{"formula": "AuVS2", "sg": "P6_3/mmc", "xc": "r²SCAN with spin–orbit coupling", "magnetocrystalline anisotropy constant [MJ/m³]": 0.038, "magnetocrystalline anisotropy energy [meV per magnetic atom]": 0.016}
{"formula": "NiIr3", "sg": "Cmmm", "xc": "r²SCAN with spin–orbit coupling", "magnetocrystalline anisotropy constant [MJ/m³]": 5.11, "magnetocrystalline anisotropy energy [meV per magnetic atom]": 1.7, "anisotropy field [T]": 28, "dimensionless magnetic hardness (κ)": 5.61, "upper limit of the energy product [kJ/m³]": 41, "spin magnetization [T]": 0.45}
{"formula": "V2Pd6Au", "sg": "Fmmm", "xc": "r²SCAN with spin–orbit coupling", "magnetocrystalline anisotropy constant [MJ/m³]": 0.90, "magnetocrystalline anisotropy energy [meV per magnetic atom]": 0.38}
{"formula": "CaMn(HAsO4)2·2H2O", "sg": "P-1", "xc": "r²SCAN with spin–orbit coupling", "magnetocrystalline anisotropy constant [MJ/m³]": 0.016, "magnetocrystalline anisotropy energy [meV per magnetic atom]": 0.021}
{"formula": "La2MnRh3Sb4", "sg": "P-4m2", "xc": "r²SCAN with spin–orbit coupling", "magnetocrystalline anisotropy constant [MJ/m³]": -0.20, "magnetocrystalline anisotropy energy [meV per magnetic atom]": -0.28, "spin magnetization [T]": 0.21}
{"formula": "CrNbF6", "sg": "P-1", "xc": "r²SCAN with spin–orbit coupling", "magnetocrystalline anisotropy constant [MJ/m³]": 0.51, "magnetocrystalline anisotropy energy [meV per magnetic atom]": 0.18}
{"formula": "Fe3RhIr2", "sg": "Cmmm", "xc": "r²SCAN with spin–orbit coupling", "magnetocrystalline anisotropy constant [MJ/m³]": 1.47, "magnetocrystalline anisotropy energy [meV per magnetic atom]": 0.24}
{"formula": "TiFe3Rh4", "sg": "P4/mmm", "xc": "r²SCAN with spin–orbit coupling", "magnetocrystalline anisotropy constant [MJ/m³]": -0.37, "magnetocrystalline anisotropy energy [meV per magnetic atom]": -0.084, "spin magnetization [T]": 1.40}